compound  space group  theory  result
YNiRuGe2  I-4m2  r2SCAN meta-GGA  volume of the conventional unit cell (10 atoms) 166.9 Å³
Al₂PSb  R3m  SevenNet-0+D3(BJ) (machine-learned potential)  volume of the conventional unit cell (hexagonal axes) 287.2 Å³; number of formula units Z 3
Al₂NiY  Cmcm  r²SCAN0  volume of the conventional unit cell 281.1 Å³; number of formula units Z 4
ZnNiMo  F4̄3m  r2SCAN meta-GGA  volume of the conventional unit cell (12 atoms) 173.8 Å³